BeTcTi2 (space group Fm-3m) by r2SCAN → net magnetic moment 0.00 μB per formula unit
Sc4C3 (space group I-43d) by r2SCAN → magnetic moment per formula unit 0.00 μB
BaNiO2 (space group Cmcm) by r2SCAN+U+rVV10 → total magnetic moment 0.00 μB per formula unit
MoP2O7 (space group P21/c) by r2SCAN+U → total magnetic moment 0.00 μB/formula unit
Fe2Sr3O5Br2 (space group I4/mmm) by HSE06+D3 → net moment per formula unit 0.00 μB
Ti4RbO3N2 (space group R-3m) by r2SCAN+rVV10 → total spin moment 0.00 μB/formula unit
GdInO2 (space group Pmmn) by r2SCAN → magnetic moment per formula unit 0.00 μB
K2TiIrO6 (space group Fm-3m) by r2SCAN+U → magnetic moment per formula unit 0.00 μB